First-principles data

r2SCAN+rVV10 gives Fd-3m MgAl2O4(100) on Fm-3m Pd(100) (remark: this method missed its lab check) an out-of-plane static dielectric constant of the film of 7.96. r2SCAN gives LiRu2(P2O7)2 (space group P-1) a Ru 4d contribution to N(EF) in states per eV per Ru atom of 1.31, a P 3p contribution to N(EF) in states per eV per P atom of 0.014 and an O 2p contribution to N(EF) in states per eV per O atom of 0.052.